With r2SCAN+rVV10, we obtain for Mn3NbFe2 (P4/mmm) (remark: another spin order may be lower) a total magnetic moment of 13.64 μB/formula unit.
Calculations on Fe4Ir3Ga (R-3m) with r2SCAN yield a total magnetic moment of 14.2 μB/formula unit.
With r2SCAN+U, we obtain for MnFe4In5O15 (Cmcm) (remark: the magnetic order is undecided) a total magnetic moment of 4.0 μB/formula unit.
With HSE12s, we obtain for Fe3CoPtNi7 (Pmmm) (remark: doubtful: the cell isn't fully relaxed; another spin order may be lower) a total magnetic moment of 19.28 μB/formula unit.
Calculations on NiGaSn2O6 (R3) with LDA (remark: another spin order may be lower) yield a total magnetic moment of 1.43 μB/formula unit.
Calculations on Cs3K2Ni3F11 (P4mm) with r2SCAN+U yield a total magnetic moment of 0.00 μB/formula unit.
Calculations on Mn8CoNiO10 (P1) with PBE+U (remark: another spin order may be lower) yield a total magnetic moment of 5.0 μB/formula unit.
With r2SCAN, we obtain for Gd3MnO7 (Cmcm) a total magnetic moment of 23.00 μB/formula unit.
Calculations on Ag2FeScO4 (P-3m1) with r2SCAN+U yield a total magnetic moment of 0.00 μB/formula unit.
Calculations on MnFe2PdCo2 (P4mm) with PBEsol (remark: doubtful: it relaxed to a cell whose proportions differ from the given one's by over 8%; another spin order may be lower) yield a total magnetic moment of 12.57 μB/formula unit.
With r2SCAN+U+rVV10, we obtain for Rb2LiMnBr5 (Cmc21) a total magnetic moment of 0.00 μB/formula unit.
Calculations on defect chalcopyrite ZnGa2Te4 with r2SCAN+rVV10 yield a total magnetic moment of 0.00 μB/formula unit.
With PBEsol+U, we obtain for Cs2NpBr6 (Fm-3m) (remark: not the ground state) a total magnetic moment of 3.00 μB/formula unit.
Calculations on Pu4SeS3 (Pm-3m) with PBEsol+SOC (remark: another spin order may be lower) yield a total magnetic moment of 19.66 μB/formula unit.
Calculations on Fe4Ga3Ge (P4/mmm) with HSE06 (remark: doubtful: it relaxed to a cell whose proportions differ from the given one's by over 8%; another spin order may be lower) yield a total magnetic moment of 6.20 μB/formula unit.
Calculations on Zr3Nb2Sn2Si (Fmm2) with r2SCAN yield a total magnetic moment of 0.00 μB/formula unit.
Calculations on La4Ni3O12 (R-3) with r2SCAN yield a total magnetic moment of 0.00 μB/formula unit.
Calculations on ZrV2O7 (Pa-3) with r2SCAN yield a total magnetic moment of 0.00 μB/formula unit.
Calculations on CuCd2BSe4 (I-4) with HSE06 yield a total magnetic moment of 0.00 μB/formula unit.
With r2SCAN+rVV10, we obtain for Ga2Se (P-3m1) a total magnetic moment of 0.00 μB/formula unit.
With r2SCAN+rVV10, we obtain for GeRu2O7 (C2/c) a total magnetic moment of 0.00 μB/formula unit.
With r2SCAN+rVV10, we obtain for TiRuS3 (P-1) a total magnetic moment of 0.00 μB/formula unit.
With r2SCAN+U, we obtain for ZrMoI2Cl5 (Pc) a total magnetic moment of 0.00 μB/formula unit.
Calculations on Ni3GeSi5 (P3m1) with r2SCAN yield a total magnetic moment of 0.00 μB/formula unit.